DFT results

tetragonal CdMg2O4Zn (space group I-42m) was studied in PBEsol+D3(BJ)+U, where its cell volume equals 198.0 Å³ and its number of atoms in the cell equals 16.
NaLi2AlH6 (space group P21) was studied in r2SCAN, where its cell volume equals 181.0 Å³ and its number of atoms in the cell equals 20.
cubic MoRu (space group Pm-3m) was studied in mBEEF, where its cell volume (2 atoms) equals 29.30 Å³.
CuP2 (space group P21/c) was studied in PBE0, where its cell volume equals 194.3 Å³ and its number of formula units Z equals 4.
cubic BAs (space group F-43m) was studied in r2SCAN, where its cell volume (8 atoms) equals 109.7 Å³.
tetragonal MoO6W (space group P4mm) was studied in PBEsol, where its cell volume (8 atoms) equals 111.8 Å³.
Within MACE-MPA-0 (machine-learned potential), Sr4PbTe4Se (space group Cm) is found to have a cell volume (20 atoms) of 722.4 Å³ and a volume per atom of 36.12 Å³.
ZnCNi3 (space group Pm-3m) was studied in LDA, where its cell volume (5 atoms) equals 50.20 Å³.
Within BEEF-vdW, SrAgO2 (space group P4/mmm) is found to have a cell volume (4 atoms) of 62.70 Å³.
Within PET-OMAD-S (machine-learned potential), Föppl-structure LiO is found to have a cell volume of 63.83 Å³, a number of atoms in the cell of 8 and a volume per atom of 7.978 Å³.
Within r2SCAN, trigonal AsPPb2Rb2 (space group P3m1) is found to have a cell volume of 206.7 Å³ and a number of formula units Z of 1.
Within AM05, orthorhombic CdCsSe3Tb (space group Cmcm) is found to have a cell volume of 760.3 Å³ and a number of atoms in the cell of 24.
Within PBEsol, rhombohedral Cd3S2Se2Sn (space group R3m) is found to have a cell volume (hexagonal axes) of 525.5 Å³ and a number of formula units Z of 3.
hexagonal Cu2NiS3 (space group P-6m2) was studied in SevenNet-0 (machine-learned potential), where its cell volume equals 200.4 Å³ and its number of atoms in the cell equals 12.
tetragonal NbTlZn2 (space group P4/mmm) was studied in SevenNet-l3i5 (machine-learned potential), where its cell volume (Z = 1) equals 70.65 Å³.
orthorhombic IrNbO8Ru2 (space group Imm2) was studied in MACE-MPA-0 (machine-learned potential), where its cell volume equals 272.3 Å³ and its number of atoms in the cell equals 24.